Rh2InSn in I4/mmm, (100) surface, 8.7 Å film by WC -> electronic DOS in a window of about ±0.2 eV centered on the Fermi energy 0.580 states/eV per atom
hexagonal LaPd3Pt2 in P6/mmm by DFT (r2SCAN) -> imaginary dielectric function ε2 (interband only) at 0.5 eV 39, imaginary dielectric function ε2 (interband only) at 0.75 eV 32, imaginary dielectric function ε2 (interband only) at 1 eV 31, imaginary dielectric function ε2 (interband only) at 1.25 eV 34, imaginary dielectric function ε2 (interband only) at 1.5 eV 32, imaginary dielectric function ε2 (interband only) at 2 eV 26
monoclinic ordered Pt4Sn0.5Ge0.5 in C2/m by hybrid DFT (HSE06) -> E_f -0.3 eV per atom
monoclinic PtV2Te6 in C2/m by r²SCAN+rVV10 -> electric field gradient (EFG) Vzz at vanadium nuclei 2.65 ×10²¹ V/m², EFG asymmetry parameter η at the V site 0.50, absolute value of eQV_zz/h at the vanadium nucleus 3.34 MHz, highest V NQR frequency 0.696 MHz
elpasolite Cs2KInF6 by DFT (r2SCAN) -> E_f -3.0 eV per atom
orthorhombic ScZrPdAu in Pmm2 by DFT (r2SCAN) -> density of states at the Fermi level with spin-orbit coupling 0.70 per eV per atom
tetragonal ScSbTe in I4/mmm by r²SCAN+rVV10 -> Te 5s-band center vs. EF (occupied states) -11.18 eV, occupation n_5p per Te atom 4.6, Te 5p-band center vs. EF (occupied states) -2.82 eV
orthorhombic LaNi2Ga3 in Cmcm by DFT (r2SCAN) -> mean imaginary part of the interband dielectric function from 800 to 2500 nm 33
C-type Y2O3, Au interstitial, Δμ at the growth limit of lowest defect ΔHf by r²SCAN with HSE06 band edges (remark: further charges may be stable) -> ΔHf (EF = E_VBM + Eg/2) 4.68 eV
monoclinic Sc6In3P2N in C2/m by DFT (PBEsol) -> E_f -1.0 eV per atom
rock-salt RbI in Fm-3m, geometry: r2SCAN-rVV10 by DFT (r2SCAN) -> ε_inf 2.70; vs expt.: electronic permittivity = 2.63 (NaCl structure, square of refractive index)
YbOCl in R-3m, at 300 K by r²SCAN+rVV10 -> cubic-to-harmonic force ratio in percent at classical thermal displacements 15, four-phonon share of heat-carrying phonon scattering in per cent 4, percentage contribution of tunneling to thermal conductivity 0.00
P63/mmc Ti(0001) on P4/mmm TiAlN2(001) [rock salt (100)] by r²SCAN+rVV10 -> separation work 3.79 J m⁻², shortest film–substrate distance 2.19 Å, contact potential Vc 3.02 eV
monoclinic CsRb2KV2O7 in C2/m by DFT (r2SCAN) -> E_above_hull 26 meV atom⁻¹, energy of cohesion 4.93 eV per atom, D_calc 3.63 g cm⁻³
tetragonal La2AgSb4 in P-4m2 by r²SCAN+rVV10 -> orbital-resolved DOS at EF for La 5d (eV⁻¹ per La atom) 0.28, orbital-resolved DOS at EF for La 4f (eV⁻¹ per La atom) 0.11, orbital-resolved DOS at EF for Ag 4d (eV⁻¹ per Ag atom) 0.10, orbital-resolved DOS at EF for Sb 5s (eV⁻¹ per Sb atom) 0.029, orbital-resolved DOS at EF for Sb 5p (eV⁻¹ per Sb atom) 0.51
WMo5 in P-3m1 by DFT (r2SCAN) -> electronic DOS in a window of about ±0.2 eV centered on the Fermi energy 0.561 states/eV per atom
orthorhombic Cs2LiCuH4 in Fddd by DFT (r2SCAN) -> electric field gradient (EFG) Vzz at cesium nuclei -7.98 ×10²¹ V/m², EFG asymmetry parameter η at the Cs site 0.82, absolute value of eQV_zz/h at the cesium nucleus 0.661 MHz, highest Cs NQR frequency 0.132 MHz, electric field gradient (EFG) Vzz at lithium nuclei -0.26 ×10²¹ V/m², EFG asymmetry parameter η at the Li site 0.08
orthorhombic Ta6Mn5Fe in Immm by DFT (r2SCAN) -> orbital-resolved DOS at EF for Ta 5d (eV⁻¹ per Ta atom) 0.33, orbital-resolved DOS at EF for Mn 3d (eV⁻¹ per Mn atom) 0.31, orbital-resolved DOS at EF for Fe 3d (eV⁻¹ per Fe atom) 1.10
tetragonal Ca2Ag4Zn3Ga in P-4m2 by DFT (r2SCAN) -> maximum ρλ over the transport axes 16.7 ×10⁻¹⁶ Ω m²
Pnma NiGe(001) on P63mc AlN(11-20) by r²SCAN+rVV10 (remark: this method failed a lab check: work of separation) -> separation work 1.96 J m⁻²
rhombohedral Gd3CmZr4O14 in R-3m by DFT (r2SCAN) -> occupation n_5d per Gd atom 1.1, barycentre of the filled part of the Gd 5d band referenced to the valence band edge Ev -3.29 eV, occupation n_4f per Gd atom 7.1, barycentre of the filled part of the Gd 4f band referenced to the valence band edge Ev -3.34 eV, occupation number n_6d per Cm atom 1.1, centroid of the occupied Cm 6d PDOS (VBM set to zero) -3.35 eV
C15H6CuN7S in Pmn21 by r²SCAN+rVV10 -> K0 17 GPa
YMg2GaGe2 in Pmc21 by DFT (r2SCAN) -> mean imaginary part of the interband dielectric function from 800 to 2500 nm 38
orthorhombic SrCd2O3 in Immm by TASK -> effective mass of electrons 0.29 mₑ